DFT results

With r2SCAN+rVV10, we obtain for Cd4TeSe3(010) surface [#25] (outermost layer CdSe, subsurface CdSe and CdTe and, on the other side, outermost layer CdSe, subsurface CdTe) an average surface energy of 0.46 J m⁻² and an azimuthally averaged mean surface stress (tensile > 0) of 0.2 N/m.
Calculations on the (001) surface of MgPtAu2O4 [P2/m] (ending in 2 O over MgPt and, on the other side, ending in 2 Au over 2 O) with DFT (r2SCAN) yield an average surface energy of 1.49 J m⁻² and an azimuthally averaged mean surface stress (tensile > 0) of 1.5 N/m.
With DFT (r2SCAN), we obtain for the (100) face of C5A3 (Ca5Al6O14) (outermost layer 2 O, subsurface CaAl and, on the other side, outermost layer CaAl2O4, subsurface 2 O) an average surface energy of 1.64 J m⁻², an occupied surface-state energy referenced to the valence band top of 1.31 eV, an unoccupied surface-state position below the conduction band edge of 0.75 eV and an azimuthally averaged mean surface stress (tensile > 0) of -1.0 N/m.
Calculations on HfFe4Al8(100) surface [#139] (outermost layer HfAl4, subsurface Al and, on the other side, outermost layer Al, subsurface Al and 4 Fe) with DFT (r2SCAN) yield an average surface energy of 1.76 J m⁻² and an azimuthally averaged mean surface stress (tensile > 0) of 1.7 N/m.
Calculations on Magnéli phase V7O13(001) surface (outermost layer O, subsurface O and 2 V and, on the other side, outermost layer O, subsurface V2O, O and O) with DFT (r2SCAN) yield an average surface energy of 1.17 J m⁻² and an azimuthally averaged mean surface stress (tensile > 0) of 0.0 N/m.
Calculations on the (001) surface of La8SnBi5 [I-4] (ending in half a plane of Sn over 2 La) with r2SCAN+rVV10 yield an average surface energy of 0.98 J m⁻² and an azimuthally averaged mean surface stress (tensile > 0) of 0.3 N/m.
With DFT (r2SCAN), we obtain for InSb(P2O7)2(001) surface [#33] (outermost layer 2 O, subsurface O and, on the other side, outermost layer O, subsurface O and O) an average surface energy of 1.01 J m⁻², an occupied surface-state energy referenced to the valence band top of 2.18 eV, an unoccupied surface-state position below the conduction band edge of 1.12 eV and an azimuthally averaged mean surface stress (tensile > 0) of 1.5 N/m.
With DFT (r2SCAN), we obtain for HfAu(101) surface [#129] (outermost layer Hf, subsurface Hf and, on the other side, outermost layer Au, subsurface Au) an average surface energy of 1.98 J m⁻² and an azimuthally averaged mean surface stress (tensile > 0) of 2.0 N/m.
With DFT (r2SCAN), we obtain for La6RhGe2S14(001) surface [#1] (outermost layer S, subsurface S and La) an average surface energy of 0.58 J m⁻² and an azimuthally averaged mean surface stress (tensile > 0) of 1.2 N/m.
With DFT (r2SCAN), we obtain for the (100) surface of LaRh2Sn4 [Pnma] (ending in Sn over RhSn and, on the other side, ending in La over Sn) an average surface energy of 0.89 J m⁻² and an azimuthally averaged mean surface stress (tensile > 0) of 0.8 N/m.
Calculations on VMnNiPt(001) surface [#47] (outermost layer VMn, subsurface NiPt and, on the other side, outermost layer NiPt, subsurface VMn) with DFT (r2SCAN) yield an average surface energy of 2.49 J m⁻² and an azimuthally averaged mean surface stress (tensile > 0) of 1.1 N/m.
With DFT (r2SCAN), we obtain for the (0001) surface of HoCuIn [P-62m] (ending in Ho3Cu over Cu2In3 and, on the other side, ending in Cu2In3 over Ho3Cu) an average surface energy of 1.38 J m⁻² and an azimuthally averaged mean surface stress (tensile > 0) of 1.3 N/m.